Simulation summary

Co(IO3)3 (R-3, #148) / r²SCAN+rVV10 / conventional cell volume (hexagonal axes) 1202 Å³ / number of atoms in the cell 78